Calculations on Mg₆NiMnO₈ (P4/mmm) with hybrid DFT (HSE06) yield a theoretical band-gap energy of 3.3 eV.

Calculations on palmierite-type Ba₃Nb₂O₈ (biaxially strained by -2.4% in the (0001) plane, cell otherwise fixed) with hybrid DFT (HSE06) yield a theoretical band-gap energy of 6.3 eV.

Calculations on MgAg2Ga3 (Pmc21) with DFT (r2SCAN) yield a theoretical band-gap energy of 0.0 eV.

With DD-PBE0, we obtain for Na₃LiH₄Se₄ (P1) a theoretical band-gap energy of 5.0 eV.

Calculations on Cs₂Sr₂BiP (P4mm) with hybrid DFT (HSE06) yield a theoretical band-gap energy of 1.6 eV.

With hybrid DFT (HSE06), we obtain for LaMg₅Sb₉Se₉S₁₁ (P1) a theoretical band-gap energy of 2.1 eV.

Calculations on YPd₃Si (P4mm) with DFT (r2SCAN) yield a theoretical band-gap energy of 0.0 eV.

Calculations on Li₂BrI (P4/mmm) with r2SCAN0 yield a theoretical band-gap energy of 6.7 eV.

Calculations on B₃AsP₂ (Cmc2₁) with HSE06+D3 yield a theoretical band-gap energy of 1.7 eV.

With TASK, we obtain for Ca₂MnBiO₆ (C2/m) a theoretical band-gap energy of 0.0 eV.

With DFT (r2SCAN), we obtain for Nb₄W₃ (R-3m) a theoretical band-gap energy of 0.0 eV.

With hybrid DFT (HSE06), we obtain for PbBe₂(BO₃)₂ (P-1) a theoretical band-gap energy of 4.9 eV.

Calculations on SmPdSn (Pnma) with DFT (r2SCAN) (remark: 4f levels left out) yield a theoretical band-gap energy of 0.0 eV.

With DFT-PBEsol, we obtain for Pd₂Au₃In₈ (Cmmm) a theoretical band-gap energy of 0.0 eV.

With DFT (r2SCAN), we obtain for Gd2IrAl4Ge2 (I4/mmm) a theoretical band-gap energy of 0.0 eV.

Calculations on Cs₂LiTmBr₆ (Fm-3m) with r2SCAN+rVV10 (remark: 4f levels left out) yield a theoretical band-gap energy of 4.8 eV.